At the DFT (PBEsol) level, tetragonal TaCo4Al5 (space group P4/mmm, #123) shows a heat of formation of -0.54 eV per atom.

According to DFT (r2SCAN), CaLaSe2 (space group I41/amd) has an average volume per atom of 27.4 Å³ per atom.

According to DFT (r2SCAN), Al on Zr's site next to a vacancy of O in HfZrO4 (space group Pc) (an ordered alloy) has an ε(+2/+1) − E_v of 0.14 eV, an ε(+1/0) − E_v of 3.21 eV, an ε(0/−1) − E_v of 3.61 eV and an ε(−1/−3) − E_v of 4.74 eV.

According to PBEsol, with the gap widened to HSE06's, wurtzite AlN (space group P63mc) has an optical dielectric constant ε_∞ with the gap opened to match HSE06 of 4.0 and an ε_static (E_g widened to the HSE06 value) of 7.7.

At the DFT (r2SCAN) level, ScIrZn (space group P-62m) shows an ε_2^inter(0.5 eV) of 50, an ε_2^inter(0.75 eV) of 55, an ε_2^inter(1 eV) of 32, an ε_2^inter(1.25 eV) of 31, an ε_2^inter(1.5 eV) of 35 and an ε_2^inter(2 eV) of 11.

According to DFT (r2SCAN), the orthorhombic Pd8AuIn2 (0 0 1) surface (space group Immm, #71) (film 18.0 angstroms in thickness) has an average nearest-neighbor distance ⟨d_NN⟩ of 2.704 Å, a z_max − z_min of the slab's atomic positions of 16.78 Å and a shortest interatomic contact of 2.652 Å.

According to DFT (r2SCAN), the orthorhombic W2MnB2 (0 4 1) surface (space group Cmmm, #65) has an electron work function of 4.63 eV.

At the DFT (r2SCAN) level, Mg6Pd5Zn (space group Immm) shows a C11 of 166 GPa, a C12 of 85.2 GPa, a C13 of 34.6 GPa, a C22 of 112 GPa, a C23 of 86.0 GPa and a C33 of 163 GPa.